Simulation summary

Within r²SCAN+D4, BiGeSe2I (C2/m, no. 12) is found to have a cell volume of 609.4 Å³ and a number of formula units Z of 4.